Calculated properties

crystal, space group, method, remark, result
Bi2Br9Cs3 perovskite, -, LAK, -, volume of the conventional unit cell 553.7 Å³; number of formula units Z 1
IKO3, R3, r2SCAN, -, volume of the conventional unit cell (hexagonal axes) 1067 Å³; number of formula units Z 12
AsGe3Na3P2, P3m1, r2SCAN, -, volume of the conventional unit cell (Z = 1) 202.1 Å³
HfSTe7Zr3, P3m1, r²SCAN+D3(BJ), -, volume of the conventional unit cell 357.1 Å³; number of atoms in the cell 12; volume per atom 29.76 Å³
Au2INa3, P4/mmm, vdW-DF3-opt1, -, volume of the conventional unit cell (Z = 1) 146.2 Å³
NaSmS2, R-3m, LDA, -, "volume of the conventional unit cell (hexagonal axes, 12 atoms) 264.5 Å³"
Zr2RuSi3, P63/mmc, r2SCAN, -, volume of the conventional unit cell (12 atoms) 182.9 Å³; volume per atom 15.24 Å³
C5Ti3V2, C2/m, rMS-RPBEl, -, volume of the conventional unit cell (Z = 2) 193.7 Å³
As2Mg2NaRb, P4mm, r²SCAN+rVV10, -, volume of the conventional unit cell 158.3 Å³; number of atoms in the cell 6; volume per atom 26.38 Å³
HfMo2O10Zr, P-1, HSE06, doubtful: it relaxed to a cell whose proportions differ from the given one's by over 8%, volume of the conventional unit cell (14 atoms) 242.7 Å³
PtNiSi2, Pmn21, SevenNet-0 (machine-learned potential), -, volume of the conventional unit cell 110.3 Å³; number of formula units Z 2
MoTe4W, Pmm2, vdW-DF3-opt2, -, volume of the conventional unit cell (6 atoms) 167.9 Å³; volume per atom 27.99 Å³